DFT results

compound & symmetry & case & method & remark & result \\
\hline
V2CrNi9 & P4/mmm & - & r2SCAN & - & Drude plasma energy ħΩ_p 2.67 eV; rms electron group velocity at E$_{F}$ 2.54 ×10⁵ m/s; figure of merit ρ$_{0λ}$ 22.4 ×10⁻¹⁶ Ω m²; smallest intraband plasma frequency 2.09 eV; largest principal value of ω$_{p}$ 2.91 eV; resistivity–mean free path product along the best axis 18.6 ×10⁻¹⁶ Ω m² \\
orthorhombic Fe$_{4}$Ga$_{3}$Ti & Pmmm, #47 & - & r2SCAN & - & Drude plasma energy ħΩ_p 4.23 eV; rms electron group velocity at E$_{F}$ 4.46 ×10⁵ m/s; figure of merit ρ$_{0λ}$ 14.2 ×10⁻¹⁶ Ω m²; smallest intraband plasma frequency 3.25 eV; largest principal value of ω$_{p}$ 5.02 eV; resistivity–mean free path product along the best axis 11.4 ×10⁻¹⁶ Ω m² \\
monoclinic AlS$_{4}$Ta & P2/m, #10 & - & HSE06+SOC & - & Seebeck coefficient at zero doping and T = 300 K -330 uV/K; Seebeck coefficient at zero doping and T = 600 K -223 uV/K; Seebeck coefficient at zero doping and T = 900 K -164 uV/K \\
trigonal Al$_{2}$As$_{3}$In$_{4}$Sb$_{3}$ & P3m1, #156 & - & MACE-MPA-0 (machine-learned potential) & - & Hill shear modulus 20.37 GPa; VRH Young's modulus 53.48 GPa; elastic constant C$_{11}$ 80.51 GPa; elastic constant C$_{12}$ 33.34 GPa; elastic constant C$_{13}$ 28.78 GPa; elastic constant C$_{33}$ 86.16 GPa \\
rhombohedral CN$_{2}$O$_{2}$Ti$_{5}$ & R$\bar{3}$m, #166 & - & r2SCAN & - & ρ 5.30 g/cm3; signed distance to the hull of all other phases (positive above) 45 meV atom⁻¹; cohesive energy 6.71 eV atom⁻¹; N(E$_{F}$) 0.51 per eV per atom \\
amorphous La-Al-Hf-O (cation ratio La:Al:Hf = 60:21:19) & - & - & r2SCAN+rVV10 & a learned potential made the glass & mass density 6.325 g/cm3; Young's modulus 93.116 GPa; average cation coordination number 6.150; average bond length 2.314 angstrom; formation energy E$_{f}$ -3.634 eV atom⁻¹ \\
tetragonal CuInMg$_{2}$S$_{4}$ & I$\bar{4}$2m, #121 & - & r2SCAN & - & pressure coefficient dω/dp of the highest optical phonon 10.0 cm-1/GPa; −d ln ω$_{max}$/d ln V 1.84; lowest mode Grüneisen parameter γ$_{i}$, excluding modes below 50 cm-1 -0.6; volumetric elastic modulus 66 GPa \\
hexagonal STi & P$\bar{6}$m2, #187 & - & r2SCAN+SOC & The undoped crystal's own electrons and holes change the coefficient by 10 μV/K or more up to 10²⁰ per cm³ at 300 K, up to 10²¹ at 600 K and up to 10²¹ at 900 K, and the second set's often at heavier doping and lower temperature too. Those values hang on the overlap, and on giving electrons and holes the same relaxation time. r2SCAN can close a real gap. HSE06 gives these bands no gap & undoped thermopower at 300 K with ∇T along a 14 uV/K; undoped thermopower at 600 K with ∇T along a 35 uV/K; undoped thermopower at 900 K with ∇T along a 46 uV/K; Seebeck coefficient along c at zero doping and T = 300 K 8 uV/K; Seebeck coefficient along c at zero doping and T = 600 K 13 uV/K; Seebeck coefficient along c at zero doping and T = 900 K 1 uV/K \\
trigonal CdMg$_{2}$O$_{3}$ & P$\bar{3}$m1, #164 & Mg vacancy defect & r2SCAN with HSE06 band edges & - & trap level E$_{t}$ − E$_{v}$ (-1/-2) 1.63 eV; trap depth E$_{c}$ − E$_{t}$ (-1/-2) 2.02 eV \\
rhombohedral SSi$_{3}$Te$_{4}$Y$_{8}$ & R$\bar{3}$m, #166 & - & r2SCAN+rVV10 & - & hyperbolic bandwidth 0.02 eV; average interband contribution to Im(ε) in the 800–2500 nm range 4.3 \\
monoclinic La$_{2}$NiZn & P2$_{1}$/m, #11 & - & r2SCAN & - & average Bader charge of La 1.07 e; average Bader charge of Ni -1.24 e; average Bader charge of Zn -0.91 e \\
Fm$\bar{3}$m SnTe(110) on a F$\bar{4}$3m GaSb(110) substrate & - & - & r2SCAN+rVV10 & - & work per unit area to separate the interface into two free surfaces 0.81 J/m2; shortest film–substrate distance 2.74 angstrom; interface dipole potential -0.08 eV \\